{"compound": "InTiIrO₆", "space_group": "No. 102", "method": "r²SCAN", "largest spin moment within a sphere [μB]": 0.77, "best other order less best altermagnet [meV per magnetic atom]": -31}
{"compound": "YScMg₂Au₄", "space_group": "No. 166", "method": "r²SCAN", "volume [Å³ per atom]": 19}
{"compound": "La₃OsO₈", "space_group": "No. 2", "method": "r²SCAN", "energy above hull [meV/atom]": 0.0, "cohesive energy [eV/atom]": 6.37, "density [g/cm³]": 7.28, "formation energy with spin-orbit coupling [eV/atom]": -2.823}
{"compound": "In₂Ga₂P₃As", "space_group": "No. 115", "method": "HSE06", "lowest optical phonon at the zone centre (negative if imaginary) [cm⁻¹]": 54.23}
{"compound": "Cu15Au4Ge", "space_group": "P4/mmm", "method": "r²SCAN", "states at Fermi level with spin-orbit coupling [per eV per atom]": 0.32}
{"compound": "RaCaMgAs₂", "space_group": "No. 36", "method": "r²SCAN", "r2SCAN gap without the coupling [eV]": 1.03}
{"compound": "LaAuOTe", "space_group": "P4/nmm", "method": "r²SCAN", "calculated band gap [eV]": 1.2}
{"compound": "Al2S3", "space_group": "R-3c", "method": "r2SCAN shifted to the HSE06 gap", "refractive index at long wavelengths": 2.52, "electronic permittivity": 6.36, "refractive index at 589 nm": 2.63, "birefringence at long wavelengths": 0.027, "birefringence at 589 nm": 0.036, "Abbe number": 20}